Calculated properties

| compound | space group | case | method | result |
|---|---|---|---|---|
| L12 TiAl3 | Pm-3m | [110]–[001] shear strain: +1.5% | EAM (force field) | energy relative to the unstrained cell 0.847 meV/atom; shear stress 1.089 GPa |
| zinc-blende ZnSe | F-43m | +2% biaxial strain in the (110) plane, other dimensions held | PET-MAD-S 1.6 (machine-learned potential) | energy relative to the unstrained cell 7.930 meV/atom; mean in-plane stress, positive in tension 2.662 GPa |
| ZrTe5 | Cmcm | +1.5% shear strain between [001] and [010] | r2SCAN+D3(BJ) | energy relative to the unstrained cell 0.049 meV/atom; shear stress 0.032 GPa |
| Sc6WO12 | R-3 | uniaxial [1-100] strain of -1% | MACE-MPA-0 (machine-learned potential) | energy relative to the unstrained cell 0.655 meV/atom; uniaxial stress, positive in tension -1.772 GPa |